First-principles data

At the DFT-r2SCAN level, RbNa$_{2}$Si$_{17}$ in Fd$\bar{3}$m shows a bare intraband plasma frequency ħω_p of 2.38 eV, a lowest plasmon frequency of 15.66 eV, a solar absorptance of an opaque sample of 61 %, a luminous transmittance T$_{lum}$ for a 10 nm thin film of 65 % and an interband ε$_{2}$ averaged over 800–2500 nm of 13.
According to DFT-r2SCAN, BaRhIrSi2 in I-4m2 has a bare intraband plasma frequency ħω_p of 3.27 eV, a lowest unscreened intraband plasma energy over electric-field directions of 2.81 eV, a lowest plasmon frequency of 12.69 eV, a plasmonic figure of merit −ε′/ε″ at 633 nm of 0.07, a solar absorptance of an opaque sample of 51 % and a luminous transmittance T$_{lum}$ for a 10 nm thin film of 38 %.
At the DFT-r2SCAN level, MnCoIr2 in I-4m2 shows a bare intraband plasma frequency ħω_p of 3.39 eV, a plasmonic figure of merit −ε′/ε″ at 633 nm of 0.08, a solar absorptance of an opaque sample of 32 %, a luminous transmittance T$_{lum}$ for a 10 nm thin film of 12 % and an interband ε$_{2}$ averaged over 800–2500 nm of 69.
At the DFT-r2SCAN level, Sc$_{4}$AuGa$_{3}$ in P4/mmm shows a bare intraband plasma frequency ħω_p of 3.21 eV, a lowest unscreened intraband plasma energy over electric-field directions of 2.09 eV, a lowest plasmon frequency of 13.73 eV, a plasmonic figure of merit −ε′/ε″ at 633 nm of 0.11, a solar absorptance of an opaque sample of 41 % and a luminous transmittance T$_{lum}$ for a 10 nm thin film of 23 %.